First-principles data

Sr2Bi4Ti5O18 (P1)
functional: r2SCAN, on the structure from HSE06
high-frequency dielectric constant calculated with r2SCAN: 5.68